DFT results

DFT-HSE06 predicts that Na2YMoF8 (P2/m) has a largest magnitude of the magnetisation integrated over one Mo-centred atomic sphere of 1.74 Bohr magnetons.
DFT-HSE06 predicts that Na2Li2RhO4 (C2/m, #12) has a largest magnitude of the magnetisation integrated over one Rh-centred atomic sphere of 0.59 Bohr magnetons.
DFT-HSE06 gives Cu3Mn4O12 (Im-3, #204) a largest magnitude of the magnetisation integrated over one Mn-centred atomic sphere of 2.58 Bohr magnetons and a largest magnitude of the magnetisation integrated over one Cu-centred atomic sphere of 0.71 Bohr magnetons.
DFT-HSE06 predicts that Ba2PaO4 (Pbam) has a largest magnitude of the magnetisation integrated over one Pa-centred atomic sphere of 0.13 Bohr magnetons.
DFT-HSE06 gives CuMg2O3 (C2/m, #12) a largest magnitude of the magnetisation integrated over one Cu-centred atomic sphere of 0.72 Bohr magnetons.
DFT-HSE06 gives SrNb10SiO19 (P6_3, #173) a largest magnitude of the magnetisation integrated over one Nb-centred atomic sphere of 0.27 Bohr magnetons.
DFT-HSE06 predicts that KUGeO5 (C2/c, #15) has a largest magnitude of the magnetisation integrated over one U-centred atomic sphere of 0.87 Bohr magnetons.
DFT-HSE06 predicts that SrCuZrS3 (Cmcm) has a largest magnitude of the magnetisation integrated over one Zr-centred atomic sphere of 0.50 Bohr magnetons.
DFT-HSE06 predicts that FeP4O12 (P-1, #2) has a largest magnitude of the magnetisation integrated over one Fe-centred atomic sphere of 4.13 Bohr magnetons and a largest magnitude of the magnetisation integrated over one O-centred atomic sphere of 0.35 Bohr magnetons.
DFT-HSE06 predicts that K2Li3IrO6 (C2/m, #12) has a largest magnitude of the magnetisation integrated over one Ir-centred atomic sphere of 0.83 Bohr magnetons and a largest magnitude of the magnetisation integrated over one O-centred atomic sphere of 0.19 Bohr magnetons.
DFT-HSE06 predicts that Cu2Fe3Nb(PO4)6 (P1, #1) has a largest magnitude of the magnetisation integrated over one Fe-centred atomic sphere of 4.05 Bohr magnetons and a largest magnitude of the magnetisation integrated over one Cu-centred atomic sphere of 0.81 Bohr magnetons.
DFT-HSE06 predicts that Ce4WO10 (I4/m, #87) has a largest magnitude of the magnetisation integrated over one W-centred atomic sphere of 1.10 Bohr magnetons.
DFT-HSE06 predicts that MgHgNiF6 (P-31c, #163) has a largest magnitude of the magnetisation integrated over one Ni-centred atomic sphere of 1.76 Bohr magnetons.
DFT-HSE06 gives ScBeB14 (Imma) a largest magnitude of the magnetisation integrated over one Sc-centred atomic sphere of 0.29 Bohr magnetons.
DFT-HSE06 gives MgV2O5 (Cmcm, #63) a largest magnitude of the magnetisation integrated over one V-centred atomic sphere of 0.70 Bohr magnetons.
DFT-HSE06 predicts that RbCoBr3 (P63/mmc) has a largest magnitude of the magnetisation integrated over one Co-centred atomic sphere of 2.67 Bohr magnetons. Measurements on it find an ordered moment of 3.4 μB (for Co, 4.4 K).